At the PBE level, Sc3Ni4Si4 (Immm) shows a unit cell volume of 315.7 Å³, a number of atoms in the cell of 22 and a volume per atom of 14.35 Å³.
At the rev-vdW-DF2 level, NbSTe (R3m) shows a unit cell volume (hexagonal axes, Z = 3) of 208.8 Å³.
According to PBE+D3(BJ), GeS2 (P42/nmc) has a unit cell volume (6 atoms) of 131.1 Å³.
At the MACE-MPA-0 (machine-learned potential) level, SrPb3 (Pm-3m) shows a unit cell volume (Z = 1) of 128.5 Å³.
According to r²SCAN, BaBiO2I (Cmcm) has a unit cell volume (20 atoms) of 511.4 Å³.
According to PBEsol, Ta3W2CN4 (P3m1) has a unit cell volume (10 atoms) of 104.7 Å³.
According to PBE, hexagonal yttrium orthoaluminate (P6_3/mmc) has a unit cell volume of 120.1 Å³, a number of formula units Z of 2 and a volume per atom of 12.01 Å³.
At the r²SCAN level, ScAu (Pm-3m) shows a unit cell volume (2 atoms) of 38.76 Å³.
At the r²SCAN level, ordered Ba0.5Ca0.5Mg (P4/mmm) shows a unit cell volume (4 atoms) of 145.1 Å³ and a volume per atom of 36.28 Å³.
At the PBEsol level, cubic diamond (carbon) shows a unit cell volume (8 atoms) of 45.02 Å³.
According to r²SCAN+rVV10, Sb4AsTe7 (P-3m1) has a unit cell volume of 377.5 Å³, a number of atoms in the cell of 12 and a volume per atom of 31.46 Å³.
At the PBEsol level, NiO (R-3m) shows a unit cell volume (hexagonal axes, 6 atoms) of 52.46 Å³ and a volume per atom of 8.743 Å³.
According to r²SCAN, MgIn2SnO6 (R3) has a unit cell volume (hexagonal axes) of 359.6 Å³, a number of atoms in the cell of 30 and a volume per atom of 11.99 Å³.
At the GAM level, silver aluminum oxide (P6_3/mmc) shows a unit cell volume (8 atoms) of 93.68 Å³.
According to PBEsol, YScGaN3 (Imm2) has a unit cell volume of 141.5 Å³ and a number of atoms in the cell of 12.
According to PBE, ScTiO3 (R-3c) has a unit cell volume (hexagonal axes) of 333.1 Å³ and a number of atoms in the cell of 30.
At the LDA level, wurtzite copper iodide shows a unit cell volume of 104.8 Å³ and a number of formula units Z of 2.
According to r²SCAN, La2W2O9 (I2_13) has a unit cell volume (Z = 4) of 676.5 Å³.
According to r²SCAN, Y2Au (Cmc2_1) has a unit cell volume (Z = 4) of 331.6 Å³.
According to PET-OMat-S (machine-learned potential), tungsten phosphide (P6_3/mmc) has a unit cell volume (4 atoms) of 58.45 Å³.
According to PBEsol, ScSnIO6 (P312) has a unit cell volume (Z = 1) of 126.6 Å³.
According to HSE06, Ni5AgCu4Al2 (Cm) has a unit cell volume (24 atoms) of 285.7 Å³ and a volume per atom of 11.90 Å³.
According to r²SCAN, Al5GaPN2Sb3 (Cm) has a unit cell volume (24 atoms) of 484.1 Å³.
At the r²SCAN level, Hf2MnOs (Fm-3m) shows a unit cell volume (Z = 4) of 272.5 Å³.